When Mg$_5$RhIn$_2$ intermetallic [I4/mmm] is calculated with r2SCAN, the avg. Bader charge (Mg) is 1.42 e, the avg. Bader charge (Rh) is -4.79 e and the avg. Bader charge (In) is -1.16 e.
When CaN$_2$H$_4$ [P2$_1$/c] is calculated with r2SCAN, the C46 is 14.4 GPa.
We ran r2SCAN on Se substituting for Br (site 1 of 2) in Sc4BBr3Cl2 [P-1] (1 in 9) and found that its density of states within about 0.4 eV of the Fermi energy is 0.370 states/eV per atom.
When GdSi$_2$/Si (110), with Ge segregated at the interface is calculated with r2SCAN with HSE06 band edges (remark: this method failed its lab check; 4f levels left out), the n-type barrier height is 0.74 eV and the p-type barrier height is 0.38 eV.
We ran DD-RSH-CAM on O vacancy in clinoenstatite (MgSiO3) [P21/c] (site 4e at 0.39 0.22 0.51) (remark: further charges may be stable) and found that its full width at half maximum of the emission band at 300 K for hole capture at charge -1 is 0.92 eV.
When barium scandium plutonium oxide (Ba$_2$ScPuO$_6$) [Fm-3m] is calculated with r2SCAN, the average electron effective mass is 9.20 m0.
We ran r2SCAN on Pd$_6$Cu$_2$Ag intermetallic [Fmmm] and found that its 400–700 nm absorption cross section per volume of a sphere in water in the small-particle limit is 20 μm²/μm³ and its 700–1350 nm absorption cross section per volume of a sphere in water in the small-particle limit is 3.9 μm²/μm³.
When SrAuGa [Imm2] is calculated with r2SCAN, the C11 is 102 GPa, the C12 is 37.6 GPa, the C13 is 63.6 GPa, the C22 is 63.3 GPa, the C23 is 26.9 GPa and the C33 is 83.9 GPa.